First-principles data

Formula  Symmetry  Theory  Remark  Net magnetic moment [μB/atom]
Cr2NiIn  C2/m  DFT (r2SCAN)  -  0.02
Cl₃CoCuI  P1  DFT-LDA  -  0.66
Al₃LiS₁₄Y₆  P3  r²SCAN+rVV10  -  0.00
Al2CTe  I-42d  HSE06+D3  -  0.00
CrNb6O4  P4/mmm  DFT (PBEsol)  the magnetic order is undecided  0.17
Pt4CdGa4Si3  R3m  revTPSS  -  0.00
CsSrMn2I8  P-3  r²SCAN+U+rVV10  -  0.75
NbCoAs  Pnma  DFT (PBEsol)  -  0.00